## rhombohedral LiSnAs (R-3m), -3% biaxial strain in the (10-10) plane, other dimensions held
GGA-PBEsol results
lowest zone-centre optic mode frequency (negative when imaginary): 70.78 1/cm

## Ni8Sn (I4/mmm), +1.5% biaxial strain in the (001) plane
GGA-PBEsol results
lowest zone-centre optic mode frequency (negative when imaginary): 133.5 1/cm

## monoclinic SiSSe (Cc)
GGA-PBEsol results
lowest zone-centre optic mode frequency (negative when imaginary): 78.60 1/cm
orientation-averaged phonon thermal conductivity at room temperature: 6.558 W/mK
lattice thermal conductivity (κ<sub>xx</sub> + κ<sub>yy</sub> + κ<sub>zz</sub>)/3 at room temperature with one isotope per element: 6.787 W/mK

## tetragonal BaCdIn<sub>3</sub> (I-4m2)
PET-MAD-S 1.6 (machine-learned potential) results
lowest zone-centre optic mode frequency (negative when imaginary): 31.56 1/cm

## wurtzite SiGe (P6<sub>3</sub>mc), +1.2% shear strain between [11-20] and [0001]
r²SCAN results
lowest zone-centre optic mode frequency (negative when imaginary): 77.36 1/cm

## tetragonal Y<sub>2</sub>ScCu (P4mm)
HSE results
lowest zone-centre optic mode frequency (negative when imaginary): 81.82 1/cm

## tetragonal TaSc<sub>2</sub>Ru<sub>3</sub> (P4/mmm), on the lattice of TaTi2Ru3
GGA-PBEsol results
lowest zone-centre optic mode frequency (negative when imaginary): 97.06 1/cm

## alpha-O (C2/m)
rVV10 results
lowest zone-centre optic mode frequency (negative when imaginary): 106.3 1/cm

## tetragonal NiCo<sub>6</sub>Al (P4/mmm)
GGA-PBEsol results
lowest zone-centre optic mode frequency (negative when imaginary): 143.8 1/cm

## monoclinic HfTaTiSi<sub>6</sub> (P2)
PET-OMAD-S (machine-learned potential) results
lowest zone-centre optic mode frequency (negative when imaginary): 99.45 1/cm

## hexagonal Na<sub>3</sub>AgTe (P6<sub>3</sub>/m)
GGA-PBEsol results
lowest zone-centre optic mode frequency (negative when imaginary): -35.01 1/cm

## trigonal LaMgNi<sub>2</sub>Ga<sub>2</sub> (P-3m1), at 6 GPa
PET-OMat-S (machine-learned potential) results
lowest zone-centre optic mode frequency (negative when imaginary): 85.61 1/cm